Simulation summary

Q: What does r2SCAN give for U5ON3 (P3m1)?
A: The calculated density is 15.31 g/cm³, the energy of cohesion is 6.49 eV/atom and the DOS at E$_{F}$ is 0.843 per eV per atom.

Q: What does r2SCAN give for Ti3AlH (Pm-3m)?
A: The calculated density is 4.24 g/cm³, the energy relative to competing phases is -20 meV per atom, the energy of cohesion is 4.40 eV/atom and the DOS at E$_{F}$ is 0.80 per eV per atom.

Task: estimate the r²SCAN+rVV10 result for Cl$_{2}$CsGeI (Cm).
Answer: cell volume per atom 35.5 A^3/atom

Q: What does r²SCAN+rVV10 give for BFO$_{4}$Tl$_{2}$ (P-3m1)?
A: The computed minimum direct band gap is 0.40 eV.